r2SCAN+rVV10 with HSE06 band edges predicts that the V_{Ag} defect in KAgHfTe2Se (P2_1/m) (in the growth that favours it most) has an E_f(q = +1, EF = E_VBM) of 0.53 eV, an E_f(q = 0, EF = E_VBM) of 0.29 eV and an E_f(q = -1, EF = E_VBM) of 0.32 eV. r2SCAN with HSE06 band edges predicts that the N_{O} defect in barium magnesium oxide (BaMgO2) (P4/nmm) (site 2c at 0.25 0.25 0.66, in the growth that favours it most) has an E_f(q = 0, EF = E_VBM) of 1.23 eV and an E_f(q = -1, EF = E_VBM) of 3.75 eV. r2SCAN with HSE06 band edges predicts that the S_{i} defect in lapieite (CuNiSbS3) (in the growth that favours it most) (remark: further charges may be stable) has an E_f(q = 0, EF = E_VBM) of 2.10 eV, an E_f(q = -1, EF = E_VBM) of 3.88 eV and an E_f(q = -2, EF = E_VBM) of 4.93 eV. r2SCAN+rVV10 with HSE06 band edges gives N on Te's site in Ba2CaTe3 (P-3m1) (site 2d at 1/3 2/3 0.86, in the growth that favours it most) an E_f(q = +2, EF = E_VBM) of 1.91 eV, an E_f(q = +1, EF = E_VBM) of 2.48 eV, an E_f(q = 0, EF = E_VBM) of 3.07 eV and an E_f(q = -1, EF = E_VBM) of 4.10 eV. r2SCAN with HSE06 band edges gives Al vacancy in Ba2AlNbO6 (Fm-3m) (in the growth that favours it most) an E_f(q = -3, EF = E_VBM) of 7.87 eV. r2SCAN+rVV10 with HSE06 band edges gives Se vacancy in GeSe2 (Fdd2) (site 16b at 0.05 0.07 0.21, in the growth that favours it most) (remark: further charges may be stable; From another starting structure this defect rearranged the whole cell, so a lower form exists, its energies are upper limits, and its levels may be wrong) an E_f(q = +2, EF = E_VBM) of 0.18 eV, an E_f(q = +1, EF = E_VBM) of 0.74 eV, an E_f(q = 0, EF = E_VBM) of 1.15 eV, an E_f(q = -1, EF = E_VBM) of 2.85 eV and an E_f(q = -2, EF = E_VBM) of 4.80 eV. r2SCAN with HSE06 band edges predicts that O vacancy in CsNaTiO3 (Cmcm) (site 8e at 0.29 0 0, in the growth that favours it most) (remark: further charges may be stable) has an E_f(q = +2, EF = E_VBM) of -5.59 eV, an E_f(q = +1, EF = E_VBM) of -2.54 eV and an E_f(q = 0, EF = E_VBM) of 1.16 eV. r2SCAN+rVV10 with HSE06 band edges gives the H_{i} defect in indium selenide (In4Se3) (Pnnm) (in the growth that favours it most) an E_f(q = +1, EF = E_VBM) of 0.75 eV, an E_f(q = 0, EF = E_VBM) of 1.34 eV and an E_f(q = -1, EF = E_VBM) of 2.23 eV. r2SCAN with HSE06 band edges predicts that Ta on Ti's site in anatase TiO2 (I41/amd) (in the growth that favours it most) (remark: further charges may be stable) has an E_f(q = +1, EF = E_VBM) of -3.42 eV. r2SCAN with HSE06 band edges gives the Li_{Mg} defect in barium magnesium niobium oxide (Ba3MgNb2O9) (P-3m1) (in the growth that favours it most) an E_f(q = +2, EF = E_VBM) of -0.32 eV and an E_f(q = -1, EF = E_VBM) of 1.92 eV. r2SCAN+rVV10 with HSE06 band edges gives the N_{S} defect in InGeS3 (P-31m) (in the growth that favours it most) an E_f(q = +1, EF = E_VBM) of 2.17 eV, an E_f(q = 0, EF = E_VBM) of 2.84 eV and an E_f(q = -1, EF = E_VBM) of 3.81 eV. r2SCAN with HSE06 band edges predicts that the In_{Al} defect in ordered In0.5Al0.5P (P-4m2) (in the growth that favours it most) has an E_f(q = 0, EF = E_VBM) of -0.02 eV. r2SCAN with HSE06 band edges gives the V_{Be} defect in zinc beryllium selenide (ZnBeSe2) (I-42d) (in the growth that favours it most) (remark: further charges may be stable) an E_f(q = -1, EF = E_VBM) of 2.51 eV and an E_f(q = -2, EF = E_VBM) of 3.86 eV. r2SCAN with HSE06 band edges gives the La_{Ta} defect in lanthanum tantalum oxide (LaTa3O9) (C2/m) (site 4i at 0.25 0 0.73, in the growth that favours it most) an E_f(q = +1, EF = E_VBM) of 4.29 eV and an E_f(q = -2, EF = E_VBM) of 7.11 eV. r2SCAN with HSE06 band edges predicts that P on Si's site in Ag2BeSiS4 (I-4) (in the growth that favours it most) (remark: further charges may be stable) has an E_f(q = +1, EF = E_VBM) of -0.47 eV, an E_f(q = 0, EF = E_VBM) of 1.77 eV, an E_f(q = -1, EF = E_VBM) of 3.85 eV, an E_f(q = -2, EF = E_VBM) of 7.00 eV and an E_f(q = -3, EF = E_VBM) of 10.27 eV. r2SCAN with HSE06 band edges predicts that Bi vacancy in Bi3ScO6 (R-3) (in the growth that favours it most) has an E_f(q = +2, EF = E_VBM) of 1.76 eV and an E_f(q = -3, EF = E_VBM) of 5.67 eV.